Calculated properties

## defect zinc-blende Si3P4
MACE-MPA-0+D3(BJ) (machine-learned potential) results
unit cell volume (7 atoms): 127.2 Å³

## orthorhombic BiCu2Hg (space group Pmmn)
HSE results
volume of the conventional unit cell: 161.1 Å³
number of atoms in the cell: 8
volume per atom: 20.13 Å³

## orthorhombic Ga3PTe3 (space group C222_1)
HSE results
conventional cell volume (56 atoms): 1550 Å³
volume per atom: 27.67 Å³

## Ti2SiGeO8 (space group Pmma)
rigid-ion Morse (force field) results
conventional cell volume: 231.6 Å³
number of atoms in the cell: 24
volume per atom: 9.652 Å³

## Ti2PbCN2 (space group P3m1)
GGA-PBEsol results
cell volume V: 73.00 Å³
number of formula units Z: 1

## Ga3N2Sb (space group Cm)
r²SCAN results
conventional cell volume (24 atoms): 390.4 Å³

## orthorhombic LiH2AsO4 (space group Pna2_1)
r²SCAN results
unit cell volume: 360.6 Å³
number of atoms in the cell: 32

## LiPbAlS4 (space group I-4)
r²SCAN results
cell volume: 338.9 Å³
number of atoms in the cell: 14

## rhombohedral Ti2LiC (space group R-3m)
PET-OMat-S (machine-learned potential) results
unit cell volume (hexagonal axes): 183.4 Å³
number of formula units Z: 3

## hexagonal V2PbO7 (space group P6_3/m)
r²SCAN+U results
unit-cell volume (20 atoms): 352.8 Å³

## ZrW2TiSi4 (space group Pm)
MACE-MPA-0 (machine-learned potential) results
remark: doubtful: it relaxed to a cell whose proportions differ from the given one's by over 8%
volume of the unit cell: 119.7 Å³
number of formula units Z: 1
volume per atom: 14.96 Å³

## Hf2SnSiO8 (space group P2/m)
MACE-MPA-0 (machine-learned potential) results
cell volume V: 137.3 Å³
number of formula units Z: 1